Computed values

LiAlH4 [P2/c], (010) surface | DFT (r2SCAN) | γ_surf: 0.3 J/m^2
Zr2Se [Pnnm], (100) surface | r2SCAN+rVV10 | γ_surf: 1.4 J/m^2
t-HfO2, (100) face, 7.1 Å film | WC (remark: doubtful: it includes the strain energy of another functional's geometry) | γ_surf: 1.2 J/m^2
cubic NbMo [Pm-3m], (211) face | DFT (r2SCAN) | γ_surf: 3.0 J/m^2
tetragonal CuSn4 [P4/nbm], (101) face, 4.3 Å film | N12 (remark: doubtful: it includes the strain energy of another functional's geometry) | γ_surf: 0.5 J/m^2
Be2PoTe [Pna21], (010) surface | r2SCAN+rVV10 | γ_surf: 0.5 J/m^2
CoTiRhSe4 [Cm], (010) surface, 3.5 Å film | DFT (PBEsol) | γ_surf: 0.5 J/m^2
GaSnSe2 [P3m1], (11-22) surface | r2SCAN+rVV10 (remark: may be polar) | γ_surf: 0.5 J/m^2
trigonal Mg4Cd2SeS5 [P3m1], (01-11) face | DFT (r2SCAN) (remark: may be polar) | γ_surf: 0.7 J/m^2
alpha-V2C, (221) face | DFT (r2SCAN) | γ_surf: 3.3 J/m^2
ZrTiO4 [C2/m], (110) surface | DFT (r2SCAN) | γ_surf: 0.8 J/m^2
ZnAl [R-3m], (10-11) surface | r2SCAN+D4 | γ_surf: 1.0 J/m^2
tetragonal Ga2Sn2Bi [I4/mmm], (100) face, 7.7 Å film | DFT (PBEsol) | γ_surf: 0.5 J/m^2
monoclinic LiCu3Ti2O6 [C2/m], (13-1) face | DFT (r2SCAN) | γ_surf: 0.7 J/m^2
orthorhombic AgSnInSe3 [Cmcm], (010) face, 13.4 Å film | r2SCAN+rVV10 | γ_surf: 0.3 J/m^2
tetragonal TaNb4C4 [I4/m], (001) face | r2SCAN+rVV10 | γ_surf: 2.2 J/m^2
Cd3In2S6 [Cm], (010) surface | r2SCAN+rVV10 | γ_surf: 0.7 J/m^2
tetragonal LiGaSn2N4 [I-42m], (112) face | DFT (r2SCAN) (remark: may be polar) | γ_surf: 2.2 J/m^2
monoclinic ZnBi2F8 [C2/m], (010) face, 3.7 Å film | WC (remark: doubtful: it includes the strain energy of another functional's geometry) | γ_surf: 0.5 J/m^2
tetragonal LiNiVO4 [P4_122], (211) face | r2SCAN+U | γ_surf: 1.1 J/m^2
tetragonal Ta3Ag2 [I4/mmm], (110) face, 7.1 Å film | DFT (PBEsol) | γ_surf: 2.1 J/m^2
Ca3Ag4In2 [C2/m], (20-1) surface, ending in half a plane of Ca over In | DFT (r2SCAN) | γ_surf: 0.9 J/m^2
Tl2MgRh3O8 [P63/mmc], (0001) surface | DFT (r2SCAN) | γ_surf: 0.2 J/m^2
tetragonal KAl3Si [I4mm], (100) face | DFT (r2SCAN) | γ_surf: 0.6 J/m^2